{"compound": "Sc₂(BO₃)F₃", "space_group": "R32, rhombohedral", "method": "DFT-HSE06", "conventional cell volume (hexagonal axes) [Å³]": 306.4, "number of atoms in the cell": 27, "volume per atom [Å³]": 11.35}
{"compound": "Cs₂CdS₂O₆", "space_group": "R3̄m, rhombohedral", "method": "MACE-MPA-0+D3(BJ) (machine-learned potential)", "volume of the unit cell (hexagonal axes) [Å³]": 602.6, "number of formula units Z": 3}
{"compound": "CoNi₃Cu₈", "space_group": "Pm3̄m, cubic", "method": "SevenNet-l3i5 (machine-learned potential)", "volume of the conventional unit cell [Å³]": 163.3, "number of formula units Z": 1}
{"compound": "Pd₃H₄", "space_group": "Pm3̄m, cubic", "method": "DFT-r2SCAN", "unit-cell volume [Å³]": 61.18, "number of atoms in the cell": 7, "volume per atom [Å³]": 8.740}
{"compound": "Cu₃CSe", "space_group": "Amm2, orthorhombic", "method": "PET-MAD-S 1.6 (machine-learned potential)", "conventional cell volume [Å³]": 126.0, "number of formula units Z": 2}
{"compound": "Li₂MnCoP₂", "space_group": "P4̄m2, tetragonal", "method": "DFT-PBE", "unit cell volume (6 atoms) [Å³]": 80.78}
{"compound": "Pt3GeSi2", "space_group": "C222", "method": "HSE12s", "remark": "doubtful", "volume of the conventional unit cell (Z = 2) [Å³]": 190.7, "volume per atom [Å³]": 15.89}
{"compound": "Co₂ZnSn", "space_group": "P4/mmm, tetragonal", "method": "DFT-r2SCAN", "cell volume V [Å³]": 53.84, "number of formula units Z": 1}